DFT results

## Au8Al in I4/mmm
r²SCAN results
bulk modulus B0: 153 GPa

## Pd8InGe2 in Immm
r²SCAN results
Pd 4d PDOS at EF (states/eV/Pd atom): 0.22
In 5s PDOS at EF (states/eV/In atom): 0.077
In 5p PDOS at EF (states/eV/In atom): 0.28
Ge 4s PDOS at EF (states/eV/Ge atom): 0.064
Ge 4p PDOS at EF (states/eV/Ge atom): 0.34

## Ca5C4S in Cm
r²SCAN results
mean Bader atomic volume of calcium: 18.4 Å³
mean Bader atomic volume of carbon: 19.1 Å³
mean Bader atomic volume of sulfur: 33.7 Å³

## Ti3GeN in Cmcm
r²SCAN results
calculated density: 5.72 g/cm^3
energy above the convex hull of competing phases: -36 meV atom⁻¹
cohesive energy: 5.80 eV atom⁻¹
density of states at the Fermi level: 0.47 per eV per atom

## Na5Co2S4Br in I4mm
r²SCAN results
specific heat cv at 298 K: 0.634 J/g·K

## MgZr2Al in I4/mmm
rev-vdW-DF2 results
formation enthalpy: -0.2 eV atom⁻¹

## BaCN2 in R-3c
r²SCAN results
main component Vzz of the EFG tensor at N: -1.08 ×10²¹ V/m²
nitrogen electric field gradient (EFG) asymmetry parameter: 0.77
modulus of the nitrogen nuclear quadrupole coupling e²Qq/h: 0.532 MHz
highest N NQR frequency: 0.502 MHz

## Mg3Rh2PtIn3 in P-62m
r²SCAN results
electrical resistivity at 300 K: 19 μΩ cm

## Ho2LuN3 in P-3m1
r²SCAN shifted to the HSE06 gap results
refractive index n (λ → ∞): 3.03
high-frequency dielectric constant: 9.16
index of refraction n for 589 nm light: 3.05
zero-frequency electronic birefringence Δn(0): 0.004
birefringence at 589 nm: 0.002
direct absorption edge (α = 1 μm⁻¹): 1.43 eV

## Ag2CdGeS4 in Pmn21, hole-type charge carriers
r²SCAN+SOC results
remark: The undoped crystal's own electrons and holes change the coefficient by 10 μV/K or more up to 10¹⁸ per cm³ at 900 K, and the second set's often at heavier doping and lower temperature too. Those values hang on the gap, and on giving electrons and holes the same relaxation time. r2SCAN usually makes a gap too narrow. HSE06 gives these bands a gap of 1.75 eV
Seebeck coefficient at 900 K and a carrier concentration of 1e+18 cm⁻³: 679 uV/K
Seebeck coefficient at 900 K and a carrier concentration of 1e+19 cm⁻³: 527 uV/K
Seebeck coefficient at 900 K and a carrier concentration of 1e+20 cm⁻³: 332 uV/K
Seebeck coefficient at 900 K and a carrier concentration of 1e+21 cm⁻³: 154 uV/K

## CuAlF6 in R-3, temperature: 600 K
r²SCAN results
upper cut-off frequency enclosing 50% of the integrated spectral thermal conductivity κ(ω) for 100 nm grains: 111 cm⁻¹
upper cut-off frequency enclosing 90% of the integrated spectral thermal conductivity κ(ω) for 100 nm grains: 321 cm⁻¹

## Bi3SbO7 in P-1, CB electrons
r²SCAN+SOC results
Seebeck coefficient at 300 K and a carrier concentration of 1e+18 cm⁻³: -558 uV/K
Seebeck coefficient at 300 K and a carrier concentration of 1e+19 cm⁻³: -362 uV/K
Seebeck coefficient at 300 K and a carrier concentration of 1e+20 cm⁻³: -177 uV/K
Seebeck coefficient at 300 K and a carrier concentration of 1e+21 cm⁻³: -48 uV/K

## Y5Rh4Ir in P4/mmm
r²SCAN results
plasma frequency ωp: 3.76 eV
Fermi-surface rms average of vF: 5.02 ×10⁵ m/s
product of resistivity and mean free path: 19.7 ×10⁻¹⁶ Ω m²
lowest free-carrier plasma energy: 3.48 eV
ħω_p (max): 4.26 eV
resistivity–mean free path product along the best axis: 16.3 ×10⁻¹⁶ Ω m²

## Ti2RuMoC4 in P2/m
PET-MAD-S 1.6 (machine-learned potential) results
formation enthalpy: -0.4 eV atom⁻¹

## La2InO2 in I4/mmm
r²SCAN results
bulk modulus B0: 56 GPa

## B6O in R-3m
r²SCAN results
1D u_rms(B) at 298 K: 0.054 angstrom
1D u_rms(O) at 298 K: 0.055 angstrom

## Tl3MnCl5 in I4/mcm
GGA-PBEsol results
modulus of rigidity (Hill average): 8.63 GPa
Hill Young's modulus EH: 22.76 GPa
elastic stiffness constant C11: 29.42 GPa
elastic stiffness constant C12: 13.32 GPa
elastic stiffness constant C13: 18.35 GPa
elastic stiffness constant C33: 30.06 GPa

## Pd3PtAu2 in Cmmm
r²SCAN results
bulk modulus B0: 186 GPa

## YIrSi2 in Cmcm
r²SCAN results
elastic shear modulus: 45.1 GPa
Young's modulus E: 122 GPa
transverse contraction ratio: 0.36
calculated density: 7.83 g/cm^3
bulk modulus −V(∂P/∂V): 139 GPa
universal anisotropy index A^U: 0.36

## pyrochlore Eu2Hf2O7
r²SCAN results
shortest Hf–O distance: 2.07 angstrom
shortest Eu–O distance: 2.29 angstrom

## Ca3Ni3Ge in Cmcm
r²SCAN results
N(EF): 0.73 per eV per atom

## MgMnSe2 in P-4m2
r²SCAN+rVV10 results
V/N: 25 Å³ per atom

## SbH3C2O4F6 in Cc, 121Sb Mössbauer spectrum
r²SCAN+rVV10 results
Sb Mössbauer isomer shift with respect to InSb: 10.01 mm/s
Sb quadrupole interaction eQV_zz: 2.38 mm/s
main component Vzz of the EFG tensor at Sb: -5.43 ×10²¹ V/m²
antimony electric field gradient (EFG) asymmetry parameter: 0.96

## Cu3AsS4 in Pc
r²SCAN results
calculated density: 4.463 g/cm^3
mean NN distance: 2.245 angstrom
a: 6.051 angstrom
lattice constant b: 7.110 angstrom
cell length c: 6.840 angstrom
conventional unit cell angle β: 95.20 deg
expt.: Cu3AsS4 (enargite, Pmn21): density = 4.4 g/cm³ (specific gravity)